MnNi₆Ir₂ (P1̄); r²SCAN; DOS(E_F) 0.99 per eV per atom
Ti₆TaIn₃ (P2₁/m); r²SCAN; DOS(E_F) 0.59 per eV per atom
YCu2In (P63/mmc); r²SCAN; DOS(E_F) 0.58 per eV per atom
InRh₄Te₈ (F4̄3m); r²SCAN+rVV10; DOS(E_F) 0.50 per eV per atom
BaPt4Ge4 (I4/m); r²SCAN; DOS(E_F) 0.29 per eV per atom
CaAu₃Ga₂ (C2/m); r²SCAN; DOS(E_F) 0.31 per eV per atom
La2ScNiRh2Sn3 (Amm2); r²SCAN; DOS(E_F) 0.58 per eV per atom
Yb₂CuGe₆ (C2/m); r²SCAN; DOS(E_F) 0.55 per eV per atom